Calculated properties

With r²SCAN+rVV10, we obtain for Tl3La2BiSe6 (C2/m) an enthalpy of formation of -1.26 eV per atom.
With DFT-r2SCAN, we obtain for Mg2RhIn3 (Pmma) an enthalpy of formation of -0.34 eV per atom.
With DFT-PBEsol, we obtain for Sn5GeSiC3 (Cm) an enthalpy of formation of 0.68 eV per atom.
With r²SCAN+U+rVV10, we obtain for KBiCuBr6 (C2) an enthalpy of formation of -0.92 eV per atom.
With vdW-DF-cx, we obtain for Cr2Ir3Zn (P4/mmm) (remark: doubtful: it includes the strain energy of another functional's geometry) an enthalpy of formation of -0.24 eV per atom.
Calculations on CsCrP2S7 (C2) with DFT-PBEsol yield an enthalpy of formation of -0.61 eV per atom.
Calculations on Ag2HfSe3 (Cmc21) with DFT-r2SCAN (remark: doubtful: it includes the strain energy of another functional's geometry) yield an enthalpy of formation of -0.68 eV per atom.
With DFT-r2SCAN, we obtain for EuBiV2O8 (I-4m2) an enthalpy of formation of -2.55 eV per atom.